DFT results

| crystal | space group | functional | result |
|---|---|---|---|
| Ca6Ag5Ge | Cmmm | DFT-r2SCAN | average Bader volume of Ca 14.9 Å³; average Bader volume of Ag 33.9 Å³; average Bader volume of Ge 37.9 Å³ |
| BaCa3Ni | Pmn2_1 | r2SCAN+rVV10 | average Bader volume of Ba 41.1 Å³; average Bader volume of Ca 30.8 Å³; average Bader volume of Ni 56.5 Å³ |
| Rh2AuBi2 | P4/mbm | DFT-r2SCAN | average Bader volume of Rh 17.4 Å³; average Bader volume of Au 22.3 Å³; average Bader volume of Bi 21.0 Å³ |
| Sr2Pd5Si3 | Ibam | DFT-r2SCAN | average Bader volume of Sr 17.5 Å³; average Bader volume of Pd 21.8 Å³; average Bader volume of Si 15.4 Å³ |
| Sc2CoRu5B2 | P4/mbm | DFT-r2SCAN | average Bader volume of Sc 9.6 Å³; average Bader volume of Co 11.5 Å³; average Bader volume of Ru 16.5 Å³; average Bader volume of B 7.7 Å³ |
| RhAu3Zn4 | P4/mmm | DFT-r2SCAN | average Bader volume of Rh 16.6 Å³; average Bader volume of Au 19.7 Å³; average Bader volume of Zn 11.1 Å³ |
| Li2Sc2PdPtAl2 | P-4m2 | DFT-r2SCAN | average Bader volume of Li 3.4 Å³; average Bader volume of Sc 11.3 Å³; average Bader volume of Pd 31.5 Å³; average Bader volume of Pt 36.2 Å³; average Bader volume of Al 14.9 Å³ |
| Na5CrBr8 | Cmmm | r2SCAN+U+rVV10 | average Bader volume of Na 9.4 Å³; average Bader volume of Cr 10.3 Å³; average Bader volume of Br 40.5 Å³ |
| ScHf2N2 | Immm | DFT-r2SCAN | average Bader volume of Sc 10.9 Å³; average Bader volume of Hf 16.8 Å³; average Bader volume of N 12.9 Å³ |
| MnAg5Au6 | Immm | DFT-r2SCAN | average Bader volume of Mn 11.4 Å³; average Bader volume of Ag 15.9 Å³; average Bader volume of Au 19.3 Å³ |
| HgAlF5 | Immm | DFT-r2SCAN | average Bader volume of Hg 18.2 Å³; average Bader volume of Al 3.0 Å³; average Bader volume of F 14.9 Å³ |
| VAsO4 | Pnna | DFT-r2SCAN | average Bader volume of V 6.5 Å³; average Bader volume of As 14.8 Å³; average Bader volume of O 12.6 Å³ |
| Cs3CaHg2F9 | P-3m1 | DFT-r2SCAN | average Bader volume of Cs 33.2 Å³; average Bader volume of Ca 11.4 Å³; average Bader volume of Hg 17.6 Å³; average Bader volume of F 15.4 Å³ |
| C9H7AgBF4N7 | P2_1/m | r2SCAN+rVV10 | average Bader volume of Ag 20.9 Å³; average Bader volume of B 1.0 Å³; average Bader volume of C 8.8 Å³; average Bader volume of N 12.8 Å³; average Bader volume of H 5.7 Å³; average Bader volume of F 16.1 Å³ |
| Sc8Pd2Pt | C2/m | DFT-r2SCAN | average Bader volume of Sc 14.1 Å³; average Bader volume of Pd 37.9 Å³; average Bader volume of Pt 42.6 Å³ |
| SrMg6Ag2 | P4/mmm | DFT-r2SCAN | average Bader volume of Sr 21.4 Å³; average Bader volume of Mg 18.0 Å³; average Bader volume of Ag 42.8 Å³ |
| La2Si | C2/m | DFT-r2SCAN | average Bader volume of La 30.9 Å³; average Bader volume of Si 29.5 Å³ |
| LiLaBi | P63/mmc | r2SCAN+rVV10 | average Bader volume of Li 3.9 Å³; average Bader volume of La 27.2 Å³; average Bader volume of Bi 49.6 Å³ |
| SrCaLaSbO6 | P-1 | DFT-r2SCAN | average Bader volume of Sr 16.4 Å³; average Bader volume of Ca 12.7 Å³; average Bader volume of La 18.2 Å³; average Bader volume of Sb 9.0 Å³; average Bader volume of O 14.9 Å³ |
| MgAg8 | I4/mmm | DFT-r2SCAN | average Bader volume of Mg 6.2 Å³; average Bader volume of Ag 18.8 Å³ |
| AuSb(PO4)2 | C2/m | DFT-r2SCAN | average Bader volume of Au 31.0 Å³; average Bader volume of Sb 8.4 Å³; average Bader volume of P 2.8 Å³; average Bader volume of O 15.5 Å³ |
| MgAu4Ga | Cmmm | DFT-r2SCAN | average Bader volume of Mg 5.4 Å³; average Bader volume of Au 21.2 Å³; average Bader volume of Ga 12.8 Å³ |
| Rh2Ti4S9 | P-3c1 | DFT-r2SCAN | average Bader volume of Rh 14.3 Å³; average Bader volume of Ti 9.1 Å³; average Bader volume of S 21.6 Å³ |
| K2UTe3O12 | R-3m | DFT-r2SCAN | average Bader volume of K 24.4 Å³; average Bader volume of U 15.7 Å³; average Bader volume of Te 9.1 Å³; average Bader volume of O 16.3 Å³ |
| Y3RhPt2Zn2In | Amm2 | DFT-r2SCAN | average Bader volume of Y 15.1 Å³; average Bader volume of Rh 22.8 Å³; average Bader volume of Pt 28.5 Å³; average Bader volume of Zn 17.0 Å³; average Bader volume of In 21.5 Å³ |
| LaAuSn | P6_3/mmc | DFT-r2SCAN | average Bader volume of La 23.5 Å³; average Bader volume of Au 28.5 Å³; average Bader volume of Sn 28.8 Å³ |
| LaPdBi | P6_3mc | r2SCAN+rVV10 | average Bader volume of La 22.8 Å³; average Bader volume of Pd 24.0 Å³; average Bader volume of Bi 31.2 Å³ |
| Ba2AgSb2 | C2/m | r2SCAN+rVV10 | average Bader volume of Ba 29.8 Å³; average Bader volume of Ag 27.1 Å³; average Bader volume of Sb 43.2 Å³ |
| Mn3Pd7Cu2 | Fmmm | DFT-r2SCAN | average Bader volume of Mn 10.8 Å³; average Bader volume of Pd 16.6 Å³; average Bader volume of Cu 12.0 Å³ |
| LaCu2P2 | P-3m1 | DFT-r2SCAN | average Bader volume of La 20.9 Å³; average Bader volume of Cu 13.7 Å³; average Bader volume of P 21.9 Å³ |
| Nb3Mn8Si | P3m1 | DFT-r2SCAN | average Bader volume of Nb 15.3 Å³; average Bader volume of Mn 12.8 Å³; average Bader volume of Si 17.2 Å³ |
| Zr4AuZnC2 | P-6m2 | DFT-r2SCAN | average Bader volume of Zr 14.0 Å³; average Bader volume of Au 26.3 Å³; average Bader volume of Zn 24.8 Å³; average Bader volume of C 14.7 Å³ |